NbOICl2 (C2) was studied in r²SCAN+rVV10, where its average net Bader charge per Nb atom equals 2.46 e, its average net Bader charge per O atom equals -1.08 e, its average net Bader charge per I atom equals -0.28 e and its average net Bader charge per Cl atom equals -0.55 e.

BaYAuTe2S (Cmcm) was studied in r²SCAN+rVV10, where its average net Bader charge per Ba atom equals 1.42 e, its average net Bader charge per Y atom equals 1.92 e, its average net Bader charge per Au atom equals -0.25 e, its average net Bader charge per Te atom equals -1.00 e and its average net Bader charge per S atom equals -1.08 e.

Rh<sub>2</sub>Hf<sub>3</sub>Si<sub>3</sub> (Cmcm, No. 63) was studied in r2SCAN, where its average net Bader charge per Hf atom equals 1.53 e, its average net Bader charge per Rh atom equals -1.35 e and its average net Bader charge per Si atom equals -0.63 e.

LiSrAl<sub>3</sub>N<sub>4</sub> (strontium lithium aluminum nitride) (P-1, No. 2) was studied in r2SCAN, where its average net Bader charge per Li atom equals 0.87 e, its average net Bader charge per Sr atom equals 1.49 e, its average net Bader charge per Al atom equals 2.47 e and its average net Bader charge per N atom equals -2.44 e.

Hg4CdSe5 (I-4m2) was studied in r²SCAN+rVV10, where its average net Bader charge per Hg atom equals 0.43 e, its average net Bader charge per Cd atom equals 0.80 e and its average net Bader charge per Se atom equals -0.51 e.

Fe2Pd9In (P4/mmm) was studied in r2SCAN, where its average net Bader charge per Fe atom equals 0.85 e, its average net Bader charge per Pd atom equals -0.28 e and its average net Bader charge per In atom equals 0.83 e.

GaScO<sub>3</sub> (P6<sub>3</sub>cm, No. 185) was studied in r2SCAN, where its average net Bader charge per Sc atom equals 2.12 e, its average net Bader charge per Ga atom equals 1.97 e and its average net Bader charge per O atom equals -1.37 e.

Within r2SCAN, Zr<sub>4</sub>N<sub>3</sub> (I4/mmm, No. 139) is found to have an average net Bader charge per Zr atom of 1.50 e and an average net Bader charge per N atom of -2.00 e.